Computed values

With r2SCAN+rVV10, we obtain for amorphous 57.1SnO2-33GeO2-9.9In2O3 (mol%) (remark: a learned potential made the glass) a vibrational specific heat (harmonic, T = 500 K) of 0.476 J g⁻¹ K⁻¹ and a vibrational specific heat (harmonic, T = 600 K) of 0.493 J g⁻¹ K⁻¹.
Calculations on amorphous 63Al2O3-37Y2O3 (mol%) with r2SCAN+rVV10 (remark: a learned potential made the glass) yield a vibrational specific heat (harmonic, T = 100 K) of 0.208 J g⁻¹ K⁻¹, a vibrational specific heat (harmonic, T = 150 K) of 0.336 J g⁻¹ K⁻¹, a vibrational specific heat (harmonic, T = 200 K) of 0.443 J g⁻¹ K⁻¹, a vibrational specific heat (harmonic, T = 250 K) of 0.527 J g⁻¹ K⁻¹, a vibrational specific heat (harmonic, T = 300 K) of 0.591 J g⁻¹ K⁻¹ and a vibrational specific heat (harmonic, T = 400 K) of 0.676 J g⁻¹ K⁻¹.
Calculations on amorphous As27Si10Ge9Se54 with r2SCAN+rVV10 (remark: a learned potential made the glass) yield a vibrational specific heat (harmonic, T = 100 K) of 0.221 J g⁻¹ K⁻¹, a vibrational specific heat (harmonic, T = 150 K) of 0.269 J g⁻¹ K⁻¹, a vibrational specific heat (harmonic, T = 200 K) of 0.296 J g⁻¹ K⁻¹, a vibrational specific heat (harmonic, T = 250 K) of 0.311 J g⁻¹ K⁻¹, a vibrational specific heat (harmonic, T = 300 K) of 0.320 J g⁻¹ K⁻¹ and a vibrational specific heat (harmonic, T = 400 K) of 0.331 J g⁻¹ K⁻¹.
Calculations on amorphous Sb18As8Te47Se27 with r2SCAN+rVV10 (remark: a learned potential made the glass) yield a vibrational specific heat (harmonic, T = 500 K) of 0.226 J g⁻¹ K⁻¹ and a vibrational specific heat (harmonic, T = 600 K) of 0.227 J g⁻¹ K⁻¹.
Calculations on amorphous Sb17Se83 with r2SCAN+rVV10 yield a vibrational specific heat (harmonic, T = 100 K) of 0.217 J g⁻¹ K⁻¹, a vibrational specific heat (harmonic, T = 150 K) of 0.250 J g⁻¹ K⁻¹, a vibrational specific heat (harmonic, T = 200 K) of 0.265 J g⁻¹ K⁻¹, a vibrational specific heat (harmonic, T = 250 K) of 0.273 J g⁻¹ K⁻¹, a vibrational specific heat (harmonic, T = 300 K) of 0.278 J g⁻¹ K⁻¹ and a vibrational specific heat (harmonic, T = 400 K) of 0.283 J g⁻¹ K⁻¹.
With r2SCAN+rVV10, we obtain for amorphous Si0.8B0.2O0.706N0.796 (remark: a learned potential made the glass; the cells have voids) a vibrational specific heat (harmonic, T = 500 K) of 1.00 J g⁻¹ K⁻¹ and a vibrational specific heat (harmonic, T = 600 K) of 1.08 J g⁻¹ K⁻¹.
Calculations on amorphous 24.2Al2O3-31.1BaO-24.8ZrO2-19.9SiO2 (mol%) with r2SCAN+rVV10 (remark: a learned potential made the glass) yield a vibrational specific heat (harmonic, T = 100 K) of 0.204 J g⁻¹ K⁻¹, a vibrational specific heat (harmonic, T = 150 K) of 0.300 J g⁻¹ K⁻¹, a vibrational specific heat (harmonic, T = 200 K) of 0.377 J g⁻¹ K⁻¹, a vibrational specific heat (harmonic, T = 250 K) of 0.438 J g⁻¹ K⁻¹, a vibrational specific heat (harmonic, T = 300 K) of 0.486 J g⁻¹ K⁻¹ and a vibrational specific heat (harmonic, T = 400 K) of 0.551 J g⁻¹ K⁻¹.
With r2SCAN+rVV10, we obtain for amorphous As18S82 (remark: a learned potential made the glass) a vibrational specific heat (harmonic, T = 100 K) of 0.336 J g⁻¹ K⁻¹, a vibrational specific heat (harmonic, T = 150 K) of 0.430 J g⁻¹ K⁻¹, a vibrational specific heat (harmonic, T = 200 K) of 0.491 J g⁻¹ K⁻¹, a vibrational specific heat (harmonic, T = 250 K) of 0.530 J g⁻¹ K⁻¹, a vibrational specific heat (harmonic, T = 300 K) of 0.555 J g⁻¹ K⁻¹ and a vibrational specific heat (harmonic, T = 400 K) of 0.584 J g⁻¹ K⁻¹.
With r2SCAN+rVV10, we obtain for amorphous Sb20Si16Se64 (remark: a learned potential made the glass) a vibrational specific heat (harmonic, T = 100 K) of 0.209 J g⁻¹ K⁻¹, a vibrational specific heat (harmonic, T = 150 K) of 0.248 J g⁻¹ K⁻¹, a vibrational specific heat (harmonic, T = 200 K) of 0.270 J g⁻¹ K⁻¹, a vibrational specific heat (harmonic, T = 250 K) of 0.283 J g⁻¹ K⁻¹, a vibrational specific heat (harmonic, T = 300 K) of 0.292 J g⁻¹ K⁻¹ and a vibrational specific heat (harmonic, T = 400 K) of 0.301 J g⁻¹ K⁻¹.
Calculations on amorphous 72.2ZnO-11.1Ga2O3-16.7GeO2 (mol%) with r2SCAN+rVV10 (remark: a learned potential made the glass) yield a vibrational specific heat (harmonic, T = 100 K) of 0.230 J g⁻¹ K⁻¹, a vibrational specific heat (harmonic, T = 150 K) of 0.327 J g⁻¹ K⁻¹, a vibrational specific heat (harmonic, T = 200 K) of 0.400 J g⁻¹ K⁻¹, a vibrational specific heat (harmonic, T = 250 K) of 0.455 J g⁻¹ K⁻¹, a vibrational specific heat (harmonic, T = 300 K) of 0.496 J g⁻¹ K⁻¹ and a vibrational specific heat (harmonic, T = 400 K) of 0.548 J g⁻¹ K⁻¹.
With r2SCAN, we obtain for amorphous Ta64Ca16Fe11Au9 (remark: a learned potential made the glass; the alloy has partly unmixed) a vibrational specific heat (harmonic, T = 500 K) of 0.169 J g⁻¹ K⁻¹ and a vibrational specific heat (harmonic, T = 600 K) of 0.170 J g⁻¹ K⁻¹.
Calculations on amorphous Ni60N22Si9W9 with r2SCAN (remark: a learned potential made the glass) yield a vibrational specific heat (harmonic, T = 100 K) of 0.199 J g⁻¹ K⁻¹, a vibrational specific heat (harmonic, T = 150 K) of 0.271 J g⁻¹ K⁻¹, a vibrational specific heat (harmonic, T = 200 K) of 0.316 J g⁻¹ K⁻¹, a vibrational specific heat (harmonic, T = 250 K) of 0.347 J g⁻¹ K⁻¹, a vibrational specific heat (harmonic, T = 300 K) of 0.367 J g⁻¹ K⁻¹ and a vibrational specific heat (harmonic, T = 400 K) of 0.392 J g⁻¹ K⁻¹.
With r2SCAN+rVV10, we obtain for amorphous La62Si23Hf9Al6 oxide (remark: a learned potential made the glass) a vibrational specific heat (harmonic, T = 100 K) of 0.177 J g⁻¹ K⁻¹, a vibrational specific heat (harmonic, T = 150 K) of 0.250 J g⁻¹ K⁻¹, a vibrational specific heat (harmonic, T = 200 K) of 0.303 J g⁻¹ K⁻¹, a vibrational specific heat (harmonic, T = 250 K) of 0.342 J g⁻¹ K⁻¹, a vibrational specific heat (harmonic, T = 300 K) of 0.371 J g⁻¹ K⁻¹ and a vibrational specific heat (harmonic, T = 400 K) of 0.409 J g⁻¹ K⁻¹.
Calculations on amorphous 54.3ZrO2-30.9HfO2-6.4Lu2O3-8.5TiO2 (mol%) with r2SCAN+rVV10 (remark: a learned potential made the glass) yield a vibrational specific heat (harmonic, T = 100 K) of 0.145 J g⁻¹ K⁻¹, a vibrational specific heat (harmonic, T = 150 K) of 0.224 J g⁻¹ K⁻¹, a vibrational specific heat (harmonic, T = 200 K) of 0.285 J g⁻¹ K⁻¹, a vibrational specific heat (harmonic, T = 250 K) of 0.330 J g⁻¹ K⁻¹, a vibrational specific heat (harmonic, T = 300 K) of 0.363 J g⁻¹ K⁻¹ and a vibrational specific heat (harmonic, T = 400 K) of 0.404 J g⁻¹ K⁻¹.
With r2SCAN+rVV10, we obtain for amorphous 51.8In2O3-30Ga2O3-18.2SiO2 (mol%) (remark: a learned potential made the glass) a vibrational specific heat (harmonic, T = 500 K) of 0.486 J g⁻¹ K⁻¹ and a vibrational specific heat (harmonic, T = 600 K) of 0.503 J g⁻¹ K⁻¹.
Calculations on amorphous Zr70La30 oxide with r2SCAN+rVV10 (remark: a learned potential made the glass) yield a vibrational specific heat (harmonic, T = 500 K) of 0.478 J g⁻¹ K⁻¹ and a vibrational specific heat (harmonic, T = 600 K) of 0.492 J g⁻¹ K⁻¹.
With r2SCAN, we obtain for amorphous Ca55Al45 (remark: a learned potential made the glass) a vibrational specific heat (harmonic, T = 100 K) of 0.475 J g⁻¹ K⁻¹, a vibrational specific heat (harmonic, T = 150 K) of 0.590 J g⁻¹ K⁻¹, a vibrational specific heat (harmonic, T = 200 K) of 0.644 J g⁻¹ K⁻¹, a vibrational specific heat (harmonic, T = 250 K) of 0.672 J g⁻¹ K⁻¹, a vibrational specific heat (harmonic, T = 300 K) of 0.689 J g⁻¹ K⁻¹ and a vibrational specific heat (harmonic, T = 400 K) of 0.706 J g⁻¹ K⁻¹.
Calculations on amorphous 78Al2O3-22Y2O3 (mol%) with r2SCAN+rVV10 (remark: a learned potential made the glass) yield a vibrational specific heat (harmonic, T = 500 K) of 0.819 J g⁻¹ K⁻¹ and a vibrational specific heat (harmonic, T = 600 K) of 0.858 J g⁻¹ K⁻¹.
With r2SCAN+rVV10, we obtain for amorphous Si0.57Zr0.22Mg0.21O1.659N0.087 (remark: a learned potential made the glass) a vibrational specific heat (harmonic, T = 500 K) of 0.818 J g⁻¹ K⁻¹ and a vibrational specific heat (harmonic, T = 600 K) of 0.863 J g⁻¹ K⁻¹.
With r2SCAN+rVV10, we obtain for amorphous 38Al2O3-27.8La2O3-19.4Y2O3-14.8HfO2 (mol%) (remark: a learned potential made the glass) a vibrational specific heat (harmonic, T = 100 K) of 0.180 J g⁻¹ K⁻¹, a vibrational specific heat (harmonic, T = 150 K) of 0.269 J g⁻¹ K⁻¹, a vibrational specific heat (harmonic, T = 200 K) of 0.339 J g⁻¹ K⁻¹, a vibrational specific heat (harmonic, T = 250 K) of 0.390 J g⁻¹ K⁻¹, a vibrational specific heat (harmonic, T = 300 K) of 0.429 J g⁻¹ K⁻¹ and a vibrational specific heat (harmonic, T = 400 K) of 0.479 J g⁻¹ K⁻¹.
Calculations on amorphous 43.9B2O3-40.3SiO2-15.8ZrO2 (mol%) with r2SCAN+rVV10 (remark: a learned potential made the glass) yield a vibrational specific heat (harmonic, T = 500 K) of 0.971 J g⁻¹ K⁻¹ and a vibrational specific heat (harmonic, T = 600 K) of 1.04 J g⁻¹ K⁻¹.
With r2SCAN+rVV10, we obtain for amorphous 71.7In2O3-17Ga2O3-11.3ZnO (mol%) (remark: a learned potential made the glass) a vibrational specific heat (harmonic, T = 100 K) of 0.174 J g⁻¹ K⁻¹, a vibrational specific heat (harmonic, T = 150 K) of 0.251 J g⁻¹ K⁻¹, a vibrational specific heat (harmonic, T = 200 K) of 0.309 J g⁻¹ K⁻¹, a vibrational specific heat (harmonic, T = 250 K) of 0.351 J g⁻¹ K⁻¹, a vibrational specific heat (harmonic, T = 300 K) of 0.382 J g⁻¹ K⁻¹ and a vibrational specific heat (harmonic, T = 400 K) of 0.419 J g⁻¹ K⁻¹.
Calculations on amorphous Sb46S54 with r2SCAN+rVV10 (remark: a learned potential made the glass) yield a vibrational specific heat (harmonic, T = 100 K) of 0.219 J g⁻¹ K⁻¹, a vibrational specific heat (harmonic, T = 150 K) of 0.268 J g⁻¹ K⁻¹, a vibrational specific heat (harmonic, T = 200 K) of 0.294 J g⁻¹ K⁻¹, a vibrational specific heat (harmonic, T = 250 K) of 0.309 J g⁻¹ K⁻¹, a vibrational specific heat (harmonic, T = 300 K) of 0.318 J g⁻¹ K⁻¹ and a vibrational specific heat (harmonic, T = 400 K) of 0.327 J g⁻¹ K⁻¹.
Calculations on amorphous 53.8Ta2O5-26.2HfO2-20TiO2 (mol%) with r2SCAN+rVV10 (remark: a learned potential made the glass) yield a vibrational specific heat (harmonic, T = 500 K) of 0.365 J g⁻¹ K⁻¹ and a vibrational specific heat (harmonic, T = 600 K) of 0.378 J g⁻¹ K⁻¹.
With r2SCAN+rVV10, we obtain for amorphous Sb27As17Ge12Se44 (remark: a learned potential made the glass) a vibrational specific heat (harmonic, T = 500 K) of 0.276 J g⁻¹ K⁻¹ and a vibrational specific heat (harmonic, T = 600 K) of 0.277 J g⁻¹ K⁻¹.
Calculations on amorphous 71Ta2O5-29Bi2O3 (mol%) with r2SCAN+rVV10 (remark: a learned potential made the glass) yield a vibrational specific heat (harmonic, T = 500 K) of 0.318 J g⁻¹ K⁻¹ and a vibrational specific heat (harmonic, T = 600 K) of 0.328 J g⁻¹ K⁻¹.
Calculations on amorphous Co74B19P7 with r2SCAN (remark: a learned potential made the glass) yield a vibrational specific heat (harmonic, T = 100 K) of 0.227 J g⁻¹ K⁻¹, a vibrational specific heat (harmonic, T = 150 K) of 0.325 J g⁻¹ K⁻¹, a vibrational specific heat (harmonic, T = 200 K) of 0.385 J g⁻¹ K⁻¹, a vibrational specific heat (harmonic, T = 250 K) of 0.422 J g⁻¹ K⁻¹, a vibrational specific heat (harmonic, T = 300 K) of 0.447 J g⁻¹ K⁻¹ and a vibrational specific heat (harmonic, T = 400 K) of 0.476 J g⁻¹ K⁻¹.
With r2SCAN+rVV10, we obtain for amorphous 65HfO2-35TiO2 (mol%) (remark: a learned potential made the glass) a vibrational specific heat (harmonic, T = 500 K) of 0.402 J g⁻¹ K⁻¹ and a vibrational specific heat (harmonic, T = 600 K) of 0.417 J g⁻¹ K⁻¹.
Calculations on amorphous Co41B24Zr20Fe15 with r2SCAN (remark: a learned potential made the glass) yield a vibrational specific heat (harmonic, T = 100 K) of 0.215 J g⁻¹ K⁻¹, a vibrational specific heat (harmonic, T = 150 K) of 0.297 J g⁻¹ K⁻¹, a vibrational specific heat (harmonic, T = 200 K) of 0.347 J g⁻¹ K⁻¹, a vibrational specific heat (harmonic, T = 250 K) of 0.379 J g⁻¹ K⁻¹, a vibrational specific heat (harmonic, T = 300 K) of 0.400 J g⁻¹ K⁻¹ and a vibrational specific heat (harmonic, T = 400 K) of 0.426 J g⁻¹ K⁻¹.
With r2SCAN+rVV10, we obtain for amorphous Hf60Al16Zr16La8 oxide (remark: a learned potential made the glass) a vibrational specific heat (harmonic, T = 100 K) of 0.131 J g⁻¹ K⁻¹, a vibrational specific heat (harmonic, T = 150 K) of 0.198 J g⁻¹ K⁻¹, a vibrational specific heat (harmonic, T = 200 K) of 0.251 J g⁻¹ K⁻¹, a vibrational specific heat (harmonic, T = 250 K) of 0.292 J g⁻¹ K⁻¹, a vibrational specific heat (harmonic, T = 300 K) of 0.322 J g⁻¹ K⁻¹ and a vibrational specific heat (harmonic, T = 400 K) of 0.360 J g⁻¹ K⁻¹.
Calculations on amorphous 84.1HfO2-13.3SiO2-2.6Y2O3 (mol%) with r2SCAN+rVV10 (remark: a learned potential made the glass) yield a vibrational specific heat (harmonic, T = 100 K) of 0.124 J g⁻¹ K⁻¹, a vibrational specific heat (harmonic, T = 150 K) of 0.183 J g⁻¹ K⁻¹, a vibrational specific heat (harmonic, T = 200 K) of 0.231 J g⁻¹ K⁻¹, a vibrational specific heat (harmonic, T = 250 K) of 0.267 J g⁻¹ K⁻¹, a vibrational specific heat (harmonic, T = 300 K) of 0.294 J g⁻¹ K⁻¹ and a vibrational specific heat (harmonic, T = 400 K) of 0.330 J g⁻¹ K⁻¹.
With r2SCAN+rVV10, we obtain for amorphous Si56Ca44 oxide (remark: a learned potential made the glass) a vibrational specific heat (harmonic, T = 100 K) of 0.294 J g⁻¹ K⁻¹, a vibrational specific heat (harmonic, T = 150 K) of 0.447 J g⁻¹ K⁻¹, a vibrational specific heat (harmonic, T = 200 K) of 0.565 J g⁻¹ K⁻¹, a vibrational specific heat (harmonic, T = 250 K) of 0.658 J g⁻¹ K⁻¹, a vibrational specific heat (harmonic, T = 300 K) of 0.733 J g⁻¹ K⁻¹ and a vibrational specific heat (harmonic, T = 400 K) of 0.841 J g⁻¹ K⁻¹.